Calculated properties

| compound | space group | theory | result |
|---|---|---|---|
| Fe$_{3}$GeN | No. 115 | r²SCAN | magnetic moment 0.00 μB/atom |
| cubic InP(110) deposited on tetragonal LaOF(100) | - | r2SCAN+rVV10 with HSE06 band edges | VBO (film − the substrate) 2.83 eV; CBO (film − the substrate) -2.18 eV |
| CuBO$_{2}$ | No. 122 | r²SCAN | electron Fröhlich coupling constant 1.35; E$_{b}$ (electron polaron) 113 meV; electron effective mass including polaronic renormalisation 0.68 m_0; dimensionless Fröhlich hole–phonon coupling constant 5.38; average longitudinal optical (LO) phonon energy 82 meV |
| C$_{11}$H$_{10}$Cl$_{2}$N$_{2}$NiO | No. 2 | r2SCAN+rVV10 | opposite-spin valence band edge below the VBM 0.10 eV; conduction band edge splitting ΔE$_{c}$ between spin channels 0.53 eV |